Simulation summary

We ran r2SCAN on TaSnO3 [C2, no. 5] and found that its magnetic moment is 0.00 μB/formula unit. We ran rev-vdW-DF2 on C3S2 (carbon subsulfide) [Cmce, no. 64] and found that its magnetic moment is 0.00 μB/formula unit. When GaCuEr2 [P4/mmm, no. 123] is calculated with r2SCAN (remark: 4f moments left out), the magnetic moment is 0.00 μB/formula unit. We ran PBEsol on Cu3PdLa4 [Pmm2, no. 25] and found that its magnetic moment is 0.00 μB/formula unit. When SnCo2Hf [Pm-3m, no. 221] is calculated with r2SCAN (remark: doubtful; another spin order may be lower), the magnetic moment is 2.0 μB/formula unit. We ran r2SCAN on OsRb4O4 [I4/m, no. 87] and found that its magnetic moment is 0.00 μB/formula unit. When AlCo4Sc3 [R-3m, no. 166] is calculated with r2SCAN, the magnetic moment is 0.00 μB/formula unit. When TiZnNa2O4 [P2/c, no. 13] is calculated with r2SCAN, the magnetic moment is 0.00 μB/formula unit. We ran r2SCAN on Y5Ca3P4 [P4/mmm, no. 123] and found that its magnetic moment is 0.00 μB/formula unit. We ran r2SCAN on MgSr8 [I4/mmm, no. 139] and found that its magnetic moment is 0.00 μB/formula unit. We ran r2SCAN on Hf2PS2 [P-3m1, no. 164] and found that its magnetic moment is 0.00 μB/formula unit. We ran r2SCAN on MnNi2Si [Pmmn, no. 59] and found that its magnetic moment is 4.27 μB/formula unit. When MnFe2SiGe [Pm] is calculated with r2SCAN (remark: another spin order may be lower), the magnetic moment is 7.33 μB/formula unit. When TiK2OS2 [Cc, no. 9] is calculated with PBE, the magnetic moment is 0.00 μB/formula unit. We ran r2SCAN on NbGa3Ra3Si2O14 [P321, no. 150] and found that its magnetic moment is 0.00 μB/formula unit. When Fr2CuIrC6N6 [Fm-3m, no. 225] is calculated with r2SCAN+rVV10, the magnetic moment is 0.00 μB/formula unit. We ran r2SCAN+rVV10 on otavite (cadmium carbonate) [R-3c, no. 167] and found that its magnetic moment is 0.00 μB/formula unit. We ran r2SCAN on Yb5P3O13H [P6_3, no. 173] and found that its magnetic moment is 0.00 μB/formula unit. When MgNd2N2Se [P6_3/mmc, no. 194] is calculated with r2SCAN (remark: 4f moments left out), the magnetic moment is 0.00 μB/formula unit. We ran r2SCAN+rVV10 on Ag2GaAlS4 [I-4] and found that its magnetic moment is 0.00 μB/formula unit. When MgLi4Si [P6/mmm, no. 191] is calculated with r2SCAN, the magnetic moment is 0.00 μB/formula unit. We ran SCAN on CePt2 [Fd-3m] (remark: in its own antiferromagnetic order) and found that its magnetic moment is 0.00 μB/formula unit. We ran PBE on Bi3O3ClF2 [P4/nmm, no. 129] and found that its magnetic moment is 0.00 μB/formula unit. When LiYZrO4 [P2/c] is calculated with r2SCAN, the magnetic moment is 0.00 μB/formula unit. When V2Cr3CsSe8 [C2/m, no. 12] is calculated with r2SCAN, the magnetic moment is 0.00 μB/formula unit. When Co2FeMo3B3 [Amm2, no. 38] is calculated with PBE (remark: another spin order may be lower), the magnetic moment is 1.94 μB/formula unit. We ran r2SCAN on MgY2N [Cmcm, no. 63] and found that its magnetic moment is 0.00 μB/formula unit. We ran r2SCAN on YGeI [P-3m1, no. 164] and found that its magnetic moment is 0.00 μB/formula unit. When Na3NdBr6 [R3] is calculated with r2SCAN+rVV10 (remark: 4f moments left out), the magnetic moment is 0.00 μB/formula unit. When AgLi [Pnma, no. 62] is calculated with r2SCAN, the magnetic moment is 0.00 μB/formula unit. When InNi4Sm [F-43m, no. 216] is calculated with r2SCAN (remark: 4f moments left out), the magnetic moment is 0.00 μB/formula unit. When cubic antiperovskite K3OI is calculated with r2SCAN+rVV10, the magnetic moment is 0.00 μB/formula unit.